{"compound": "monoclinic Al2InScN4", "space_group": "C2/m", "method": "DFT (PBEsol)", "volume of the unit cell [Å³]": 161.1, "number of formula units Z": 2}
{"compound": "ScVO2Cl2", "space_group": "Pmm2", "method": "rVV10", "unit cell volume [Å³]": 105.1, "number of formula units Z": 1, "volume per atom [Å³]": 17.52}
{"compound": "rhombohedral Al2C3N6", "space_group": "R-3c", "method": "hybrid DFT (HSE06)", "unit-cell volume (hexagonal axes, 66 atoms) [Å³]": 704.9}
{"compound": "orthorhombic ordered Cd0.5Hg0.5Te", "space_group": "Pmc2_1", "method": "PET-OMat-S (machine-learned potential)", "cell volume (8 atoms) [Å³]": 293.4}
{"compound": "hexagonal NaKTe", "space_group": "P-62m", "method": "BEEF-vdW", "unit-cell volume (9 atoms) [Å³]": 318.8}
{"compound": "hcp Al", "space_group": "P63/mmc", "method": "DFT (r2SCAN)", "conventional cell volume (2 atoms) [Å³]": 32.01, "volume per atom [Å³]": 16.01}
{"compound": "triclinic Mo6Fe4Ca3O24", "space_group": "P-1", "method": "r2SCAN+U", "cell volume (37 atoms) [Å³]": 546.5}
{"compound": "monoclinic Mo8SnZr3O32", "space_group": "C2", "method": "r2SCANh", "volume of the conventional unit cell [Å³]": 1136, "number of atoms in the cell": 88, "volume per atom [Å³]": 12.91}
{"compound": "tetragonal TaHfO4", "space_group": "P4/nmm", "method": "DFT (r2SCAN)", "conventional cell volume (Z = 2) [Å³]": 125.5, "volume per atom [Å³]": 10.45}
{"compound": "monoclinic Co10VNb", "space_group": "C2/m", "method": "MACE-MPA-0 (machine-learned potential)", "unit cell volume [Å³]": 275.3, "number of formula units Z": 2}
{"compound": "monoclinic Hg2Zn2S3O12", "space_group": "C2/c", "method": "DFT (r2SCAN)", "cell volume [Å³]": 1133, "number of formula units Z": 4}
{"compound": "γ-orthorhombic boron", "method": "hybrid DFT (HSE06)", "unit cell volume [Å³]": 193.5, "number of atoms in the cell": 28, "volume per atom [Å³]": 6.910}
{"compound": "orthorhombic Pt2Ta", "space_group": "Cmcm", "method": "DFT (PBEsol)", "conventional cell volume (12 atoms) [Å³]": 190.2}
{"compound": "tetragonal In2SbP", "space_group": "P-4m2", "method": "DFT (r2SCAN)", "unit cell volume [Å³]": 120.9, "number of formula units Z": 1}
{"compound": "orthorhombic HgCaF4", "space_group": "Cmmm", "method": "SevenNet-l3i5 (machine-learned potential)", "unit cell volume [Å³]": 205.7, "number of formula units Z": 2}
{"compound": "cubic Zr7Te", "space_group": "Fm-3m", "method": "MACE-MPA-0 (machine-learned potential)", "unit-cell volume [Å³]": 709.6, "number of atoms in the cell": 32}